Simulation summary

r2SCAN gives CuAl2Cr3S8 (R3m, #160) a magnetic moment of 0.00 μB/formula unit. r2SCAN+U predicts that Li2NiF5 (Immm, #71) has a total spin moment of 0.00 μB per formula unit. HISS gives PtNi2Cu3 (P3m1, #156) (remark: another spin order may be lower) a magnetic moment of 2.23 μB per formula unit. HSE06 gives SrCaZnBiAs (Ima2, #46) a total spin moment per formula unit of 0.00 μB. PBEsol predicts that Mn2AlB2 MAB phase (remark: other calculations of this phase find no net moment) has a net magnetic moment of 0.74 μB/formula unit. r2SCAN predicts that Sr2Co4GaSi3 (P4mm, #99) has a magnetic moment of 0.00 μB per formula unit. r2SCAN+rVV10 predicts that RbCoP (P4/nmm, #129) (remark: the magnetic order is undecided) has a magnetic moment of 0.32 μB/formula unit. r2SCAN predicts that CrRu (P63/mmc) has a magnetic moment of 0.00 μB/formula unit. r2SCAN gives TaMo3 (Fm-3m) a total magnetic moment per formula unit of 0.00 μB. HSE12s gives alpha-Fe2O3 (R-3c, #167) (remark: other calculations of this phase find no net moment) a net moment per formula unit of 10.00 μB. r2SCAN predicts that NaSrPaZrO6 (R3, #146) has a net moment per formula unit of 0.00 μB. r2SCAN predicts that Ba2Pt (R-3m, #166) has a magnetic moment per formula unit of 0.00 μB.